r2SCAN gives LaTaSi3 (space group P63/mmc) a unit cell volume (10 atoms) of 193.9 Å³ and a volume per atom of 19.39 Å³.

PBE predicts that wurtzite InSb (space group P63mc) has a unit cell volume of 146.1 Å³, a number of atoms in the cell of 4 and a volume per atom of 36.53 Å³.

MACE-MPA-0 (machine-learned potential) gives La2PbHfO6 (space group P4/mmm) a unit cell volume (Z = 1) of 155.7 Å³.

PBEsol predicts that CaCu₂Ag₂ (space group No. 139) has a unit cell volume of 181.5 Å³ and a number of formula units Z of 2.

r2SCAN gives ScHf₃ (space group No. 44) a unit cell volume of 181.3 Å³ and a number of formula units Z of 2.

LDA gives InAlN₂ (space group No. 8) a unit cell volume (16 atoms) of 199.3 Å³.

PBEsol gives Rb₂PdBr₄ (space group No. 139) a unit cell volume of 511.2 Å³ and a number of atoms in the cell of 14.

r2SCAN gives CrB-type YSi (space group No. 63) a unit cell volume of 173.8 Å³, a number of formula units Z of 4 and a volume per atom of 21.73 Å³.

PET-OMAD-S (machine-learned potential) predicts that Y3Pd2Zn4 (space group C2/m) has a unit cell volume (Z = 2) of 342.7 Å³.

r2SCAN gives NaHf₄Ta₅C₈Sb₂ (space group No. 166) a unit cell volume (hexagonal axes) of 826.8 Å³ and a number of formula units Z of 3.

PBEsol predicts that Zr₂WTi₃ (space group No. 166) has a unit cell volume (hexagonal axes, 18 atoms) of 329.1 Å³.

HSE06 gives BaNb₂O₆ (space group No. 70) a unit cell volume of 1092 Å³ and a number of formula units Z of 8.